DFT (PBEsol) run on Ti4MoB2HTe (space group I4/mcm) finished: unit cell volume = 442.1 Å³, number of atoms in the cell = 36, volume per atom = 12.28 Å³
HISS+SOC run on V4Pd3 (space group P6/mmm) finished: unit-cell volume = 103.1 Å³, number of formula units Z = 1
DFT (PBE) run on Y2InN3 (space group P-3m1) finished: unit cell volume (Z = 1) = 84.84 Å³
r2SCAN meta-GGA run on Mo2Fe21C6 (space group Fm-3m) finished: unit-cell volume = 1160 Å³, number of formula units Z = 4
PET-MAD-S 1.6+D3(BJ) (machine-learned potential) run on In5As3Sb2 (space group R3m) finished: cell volume V (hexagonal axes) = 913.4 Å³, number of formula units Z = 3, volume per atom = 30.45 Å³
r2SCAN meta-GGA run on Sr7CaAs4 (space group R3m) finished: volume of the unit cell (hexagonal axes) = 1589 Å³, number of formula units Z = 3
r2SCAN meta-GGA run on Ag3Sn2Ge3P6 (space group I-43m) finished: cell volume V (56 atoms) = 1172 Å³
DFT (PBE) run on MgCdCo2O4 (space group P3m1) (remark: not the ground state) finished: conventional cell volume = 208.9 Å³, number of atoms in the cell = 16
r²SCAN+rVV10 run on Cu6SnTeSe4S4 (space group Imm2) finished: unit-cell volume = 654.9 Å³, number of formula units Z = 2
HSE06 hybrid DFT run on BeCr12GeO21 (space group R3) finished: unit cell volume (hexagonal axes) = 1995 Å³, number of formula units Z = 6
r2SCAN meta-GGA run on RuCu (space group Fd-3m) finished: unit cell volume (Z = 16) = 410.6 Å³, volume per atom = 12.83 Å³
DFT (PBEsol) run on CaAg2Al2 (space group P4/nmm) finished: volume of the conventional unit cell (Z = 2) = 201.9 Å³